Calculated properties

## FeCuSr2O3S (space group #129), at T = 300 K
r²SCAN results
frequency below which heat is carried (50%): 74 cm-1
frequency below which heat is carried (90%): 376 cm-1

## CuSb3P6O24 (space group #146), at T = 600 K
r²SCAN results
frequency below which heat is carried (50%): 59 cm-1
frequency below which heat is carried (90%): 267 cm-1

## half-Heusler ZrIrAs (space group F-43m), at 600 K
r²SCAN results
frequency below which heat is carried (50%): 66 cm-1
frequency below which heat is carried (90%): 150 cm-1

## InYBa3S6 (space group #167), at T = 600 K
r2SCAN+rVV10 results
frequency below which heat is carried (50%): 36 cm-1
frequency below which heat is carried (90%): 151 cm-1

## SnSrB2S6 (space group #148), at T = 300 K
r²SCAN results
frequency below which heat is carried (50%): 37 cm-1
frequency below which heat is carried (90%): 113 cm-1

## CaO2 (space group #71), at T = 300 K
r²SCAN results
frequency below which heat is carried (50%): 127 cm-1
frequency below which heat is carried (90%): 266 cm-1

## In3Si23 (space group #223), at T = 300 K
r²SCAN results
frequency below which heat is carried (50%): 208 cm-1
frequency below which heat is carried (90%): 257 cm-1

## InTi2N MAX phase, at T = 300 K
r²SCAN results
frequency below which heat is carried (50%): 106 cm-1
frequency below which heat is carried (90%): 217 cm-1

## Ca6TeSe5 (space group #12), at T = 300 K
r2SCAN+rVV10 results
frequency below which heat is carried (50%): 55 cm-1
frequency below which heat is carried (90%): 122 cm-1

## La3NS3 (space group #62), at T = 600 K
r²SCAN results
frequency below which heat is carried (50%): 49 cm-1
frequency below which heat is carried (90%): 143 cm-1

## GaInZnS4 (space group #82), at T = 300 K
r²SCAN results
frequency below which heat is carried (50%): 43 cm-1
frequency below which heat is carried (90%): 71 cm-1

## ZnMg2LaP3 (space group #194), at T = 600 K
r²SCAN results
frequency below which heat is carried (50%): 62 cm-1
frequency below which heat is carried (90%): 169 cm-1

## SnS2 (space group #166), at T = 600 K
r2SCAN+rVV10 results
frequency below which heat is carried (50%): 57 cm-1
frequency below which heat is carried (90%): 137 cm-1

## Sr4TeSe3 (space group P2/c), at 300 K
r2SCAN+rVV10 results
frequency below which heat is carried (50%): 53 cm-1
frequency below which heat is carried (90%): 99 cm-1

## Ba3Ag2Zn2P4 (space group P-3m1), at 300 K
r2SCAN+rVV10 results
frequency below which heat is carried (50%): 52 cm-1
frequency below which heat is carried (90%): 140 cm-1

## SrMgGe (space group Pnma), at 300 K
r²SCAN results
frequency below which heat is carried (50%): 59 cm-1
frequency below which heat is carried (90%): 105 cm-1

## CrBeLa3S7 (space group #173), at T = 600 K
r²SCAN results
frequency below which heat is carried (50%): 39 cm-1
frequency below which heat is carried (90%): 155 cm-1

## Nd2WO6 (space group P212121), at 300 K
r²SCAN results
frequency below which heat is carried (50%): 41 cm-1
frequency below which heat is carried (90%): 100 cm-1

## AgY5Se8 (space group #216), at T = 600 K
r2SCAN+rVV10 results
frequency below which heat is carried (50%): 25 cm-1
frequency below which heat is carried (90%): 94 cm-1

## TiCaF5 (space group #15), at T = 300 K
r2SCAN+U results
frequency below which heat is carried (50%): 91 cm-1
frequency below which heat is carried (90%): 389 cm-1

## HgCu2SiTe2Se2 (space group #5), at T = 300 K
r2SCAN+rVV10 results
frequency below which heat is carried (50%): 21 cm-1
frequency below which heat is carried (90%): 76 cm-1

## GeO (space group #19), at T = 300 K
r²SCAN results
frequency below which heat is carried (50%): 45 cm-1
frequency below which heat is carried (90%): 153 cm-1

## WPO4F (space group #15), at T = 300 K
r2SCAN+U results
frequency below which heat is carried (50%): 60 cm-1
frequency below which heat is carried (90%): 234 cm-1

## SrSnTe2 (space group R-3m), at 300 K
r2SCAN+rVV10 results
frequency below which heat is carried (50%): 44 cm-1
frequency below which heat is carried (90%): 87 cm-1

## GaInO2 (space group #166), at T = 600 K
r²SCAN results
frequency below which heat is carried (50%): 90 cm-1
frequency below which heat is carried (90%): 252 cm-1

## NiSeS (space group #198), at T = 300 K
r²SCAN results
frequency below which heat is carried (50%): 73 cm-1
frequency below which heat is carried (90%): 133 cm-1

## MnAs2O6 (space group #162), at T = 300 K
r2SCAN+U results
frequency below which heat is carried (50%): 105 cm-1
frequency below which heat is carried (90%): 364 cm-1

## Nowotny–Juza CdLiAs, at T = 300 K
r²SCAN results
frequency below which heat is carried (50%): 38 cm-1
frequency below which heat is carried (90%): 64 cm-1

## ZrGe2 (space group #63), at T = 300 K
r²SCAN results
frequency below which heat is carried (50%): 113 cm-1
frequency below which heat is carried (90%): 171 cm-1

## FeMgSiO4 olivine, at T = 600 K
r2SCAN+U results
frequency below which heat is carried (50%): 81 cm-1
frequency below which heat is carried (90%): 274 cm-1

## MgNiGeO4 (space group Imma), at 300 K
r2SCAN+U results
frequency below which heat is carried (50%): 88 cm-1
frequency below which heat is carried (90%): 193 cm-1

## MgSiAsP (space group #9), at T = 600 K
r²SCAN results
frequency below which heat is carried (50%): 51 cm-1
frequency below which heat is carried (90%): 136 cm-1